At the DFT-PBEsol level, hexagonal NiRh$_2$Fe (#187) (remark: doubtful) shows a unit cell volume (4 atoms) of 48.03 Å³.
According to rev-vdW-DF2, rhombohedral GeSb$_2$SeTe$_3$ (#160) has a unit cell volume (hexagonal axes, Z = 3) of 606.4 Å³.
At the hybrid DFT (HSE06) level, hexagonal zinc monoxide (#176) shows a unit cell volume of 172.6 Å³ and a number of atoms in the cell of 12.
At the DFT (r2SCAN) level, In4GaAlSb6 (Cm) shows a unit cell volume (24 atoms) of 795.1 Å³ and a volume per atom of 33.13 Å³.